Simulation summary

When LaPdCuIn (space group R3m) is calculated with r2SCAN, the Cu–In nearest-neighbor distance is 2.70 Å, the Pd–In nearest-neighbor distance is 2.76 Å and the La–Cu nearest-neighbor distance is 2.91 Å.

We ran r2SCAN on KNaRuO4 (space group P21/m) and found that its Ru–O nearest-neighbor distance is 1.75 Å, its Na–O nearest-neighbor distance is 2.35 Å and its K–O nearest-neighbor distance is 2.65 Å.